Simulation summary

## Li₂AcPuF₈ [I-4]
DFT-r2SCAN results
E_form: -3.92 eV per atom

## Rb₂(H₃PO₄)(SeO₄) [Pc]
DFT-r2SCAN results
energy above the convex hull: 0.0 meV/atom
atomisation energy per atom: 4.08 eV per atom
D_calc: 3.12 g/cc

## Ba₂CuPaS₅ [Cmc2₁]
r2SCAN+rVV10 results
electron effective mass: 11.00 m_e

## La₂Rh₃AgSn₄ [P-4m2]
DFT-r2SCAN results
unscreened Drude ħω_p: 4.02 eV
lowest bare plasma energy over all polarisations: 2.85 eV
lowest plasmon energy ħω_pl: 13.42 eV
negative of the ratio of the real to the imaginary part of the permittivity at 633 nm: 0.09
total solar absorptance of an opaque surface: 42 %
visible light transmittance of a 10 nm film: 37 %

## PbTa₄O₁₁ [R32]
DFT-r2SCAN results
electron effective mass: 2.20 m_e

## HgIn₄Te₃ [P2/c]
anisotropic Eliashberg theory in r2SCAN results
superconducting transition temperature from anisotropic Eliashberg theory with the r2SCAN functional: 2.2 K

## K₃HCl₂ [P-3m1], +1.5% [11-20] uniaxial strain
DFT-r2SCAN results
low-frequency dielectric constant: 5.8

## CuSr on amorphous SiO2
r2SCAN with HSE06 band edges results
remark: a learned potential made the glass; doubtful
p-SBH: 6.426 eV

## InPSe₃S [P1]
r2SCAN + spin-orbit coupling results
ratio of electrical conductivity to relaxation time at 900 K without doping: 2.6e-05 ×10¹⁸ per Ω m s

## Ba₃Ca₂Si₂N₆ [C2/c]
DFT-r2SCAN results
square root of the per-axis mean-square displacement (MSD) of Ba at 0 K: 0.038 Å
square root of the per-axis mean-square displacement (MSD) of Ca at 0 K: 0.048 Å
square root of the per-axis mean-square displacement (MSD) of Si at 0 K: 0.042 Å
square root of the per-axis mean-square displacement (MSD) of N at 0 K: 0.060 Å

## Cs3YbBr6 [P42/m]
r2SCAN+rVV10 results
occupied Br 4p band centre relative to the VBM: -0.99 eV

## NaCl-type GaTe
G₀W₀@r2SCAN results
hot-electron lifetime at 2 eV (G0W0): 12.3 fs
electron IMFP at 2 eV (G0W0): 8.6 nm
electron IMFP at 5 eV (G0W0): 3.3 nm
G0W0 quasiparticle lifetime of holes 2 eV below the Fermi level: 9.9 fs
hole λ_inel (2 eV, G₀W₀): 9.0 nm

## Ag₂SbTeSe₂ [Cmc2₁]
r2SCAN+rVV10 results
per-atom electron population of the occupied Ag(4d) states: 9.8
occupied Ag 4d band center relative to the Fermi level: -3.77 eV
per-atom electron population of the occupied Sb(5s) states: 1.8
occupied Sb 5s band center relative to the Fermi level: -9.40 eV
per-atom electron population of the occupied Sb(5p) states: 2.7
per-atom electron population of the occupied Te(5s) states: 1.9

## LaZnNiFeO6 [Cm]
r2SCAN+U results
density of states at the Fermi energy: 0.041 per eV per atom

## Sn₂ClF₃ [P2₁3]
DFT-r2SCAN results
bulk modulus B0: 21 GPa

## ScSi in contact with AlAs (110)
DFT-r2SCAN results
γ_int: -0.0302 J m⁻²